DFT results

Within hybrid DFT (HSE06), barium sulfate (BaSO<sub>4</sub>) [I-4] is found to have a theoretical E<sub>gap</sub> of 7.37 eV. Within RPA+ on r2SCAN's orbitals, the S–vacancy pair moving on the O sublattice in zircon-type hafnium orthosilicate (+2 charge state) (remark: this method missed its lab check) is found to have a migration energy for three-dimensional diffusion of 2.52 eV.